First-principles data

crystal & space group & theory & remark & result \\
\hline
Ni16Sn15GeO48 & R3, No. 146 & r²SCAN+U & - & magnetic moment per formula unit 0.00 μB \\
MnFe4Al8 & I4/mmm, No. 139 & DFT-r2SCAN & the magnetic order is undecided & total spin moment per formula unit 2.52 μB \\
Ag5AuCd4 & P-1, No. 2 & DFT-r2SCAN & - & net moment 0.00 μB/formula unit \\
LuCoGe & Pnma, No. 62 & DFT-r2SCAN & - & magnetic moment 0.00 μB/formula unit \\
InSiS3 & P-31m, No. 162 & DFT-r2SCAN & - & net magnetic moment 0.00 μB per formula unit \\
KPF6 (potassium hexafluorophosphate) & R-3, No. 148 & r²SCAN+rVV10 & - & magnetic moment per formula unit 0.00 μB \\
BeHgSi2Sb4 & I-4 & DFT-r2SCAN & - & total spin moment 0.00 μB/formula unit \\
FeIr2Ga4 & C2/m, No. 12 & HISS & another spin order may be lower & total spin moment per formula unit 2.59 μB \\
MnAl6Pb2 & P-62m & WC & another spin order may be lower & total magnetic moment 0.51 μB per formula unit \\
Na4HgBi2 & R-3m, No. 166 & DFT-PBE & - & total magnetic moment 0.00 μB/formula unit \\
TiTaB3 & Cmcm, No. 63 & DFT-PBEsol & - & total magnetic moment 0.00 μB/formula unit \\
Cu2Mg(PO4)2 & P1 & r²SCAN+U & - & total spin moment 0.00 μB/formula unit \\
CsCoCrCl6 & F-43m, No. 216 & DFT-r2SCAN & - & total spin moment 6.00 μB per formula unit \\
MgAl2S4 (magnesium thioaluminate) & R-3m, No. 166 & r²SCANh & - & total spin moment 0.00 μB/formula unit \\
TiVO3 & R3c & revPBE & other calculations of this phase find no net moment & magnetic moment 1.91 μB/formula unit \\
NbN (niobium nitride) & I41md, No. 109 & DFT-r2SCAN & - & magnetic moment 0.00 μB per formula unit \\